revPBE run on GaDy4SbS9 (Aea2, No. 41) finished: conventional cell volume (Z = 8) = 2747 Å³
DFT-r2SCAN run on B8O (Pm) finished: conventional cell volume (Z = 3) = 199.0 Å³
DFT-r2SCAN run on Y3C2 (C2/m, No. 12) finished: conventional cell volume (Z = 4) = 410.4 Å³
r²SCAN+rVV10 run on Co2RuFeZr2Sc2 (I4mm, No. 107) finished: conventional cell volume = 250.9 Å³, number of formula units Z = 2, volume per atom = 15.68 Å³
PET-OMat-S (machine-learned potential) run on Ti2WAl (P4/mmm) finished: conventional cell volume = 65.17 Å³, number of atoms in the cell = 4
r²SCAN+SOC run on Y4Po3Te (Pm-3m, No. 221) finished: conventional cell volume = 249.2 Å³, number of formula units Z = 1
DFT-PBEsol run on AlCuTa (P-62m, No. 189) finished: conventional cell volume (9 atoms) = 131.4 Å³, volume per atom = 14.60 Å³
MS2 run on Cd3Cs2Te4 (Ibam, No. 72) finished: conventional cell volume = 1387 Å³, number of formula units Z = 4
DFT-r2SCAN run on ThScS3 (Cmcm, No. 63) finished: conventional cell volume = 429.8 Å³, number of formula units Z = 4, volume per atom = 21.49 Å³
DFT (LDA) run on Li2CsAs (R-3m, No. 166) finished: conventional cell volume (hexagonal axes, 12 atoms) = 304.8 Å³
DFT-PBEsol run on GaAg3O3 (R32, No. 155) finished: conventional cell volume (hexagonal axes) = 301.9 Å³, number of atoms in the cell = 21, volume per atom = 14.38 Å³
DFT-r2SCAN run on Zr3SnSi (Cmmm) finished: conventional cell volume (Z = 4) = 415.5 Å³
DFT-r2SCAN run on TiNb4Mo3 (Pmmm) finished: conventional cell volume (Z = 1) = 134.6 Å³
B3LYP run on NaB3O5 (P21/c) finished: conventional cell volume (Z = 12) = 1240 Å³, volume per atom = 11.48 Å³
DFT-r2SCAN run on Al7Co2Fe2 (C2/m, No. 12) finished: conventional cell volume = 291.1 Å³, number of formula units Z = 2
PET-MAD-S 1.6 (machine-learned potential) run on hcp Cd (P63/mmc) (remark: doubtful: it relaxed to a cell whose proportions differ from the given one's by over 8%) finished: conventional cell volume = 44.54 Å³, number of atoms in the cell = 2
DFT-PBE run on WTi3Si8 (Amm2, No. 38) finished: conventional cell volume = 343.2 Å³, number of atoms in the cell = 24, volume per atom = 14.30 Å³
SCAN+rVV10 run on Rh5Ta (Cmmm, No. 65) finished: conventional cell volume = 167.9 Å³, number of formula units Z = 2
r²SCAN+D3(BJ) run on SnPtRhSc (I-4m2, No. 119) finished: conventional cell volume (Z = 2) = 132.7 Å³
CHGNet 0.3.0 (machine-learned potential) run on ScFe4As2 (P42/mnm) finished: conventional cell volume = 193.3 Å³, number of atoms in the cell = 14, volume per atom = 13.81 Å³
DFT-HSE06 run on IrCaLiH6 (F-43m, No. 216) finished: conventional cell volume (Z = 4) = 343.6 Å³
DFT-HSE06 run on BeMgH4 (C222_1, No. 20) finished: conventional cell volume = 254.6 Å³, number of atoms in the cell = 24, volume per atom = 10.61 Å³
MACE-MPA-0 (machine-learned potential) run on Al5TaTi4 (P4/mmm, No. 123) finished: conventional cell volume = 162.7 Å³, number of formula units Z = 1
TM run on ZrBi2SrO6 (R3, No. 146) finished: conventional cell volume (hexagonal axes) = 468.5 Å³, number of atoms in the cell = 30